First-principles data

Compound  Space group  Theory  Result
triclinic W2TiHfO8  P1  PET-OMat-S (machine-learned potential)  unit cell volume 135.1 Å³; number of atoms in the cell 12
cubic AlZnRhIr  F-43m  PET-MAD-S 1.6 (machine-learned potential)  volume of the conventional unit cell (Z = 4) 213.9 Å³; volume per atom 13.37 Å³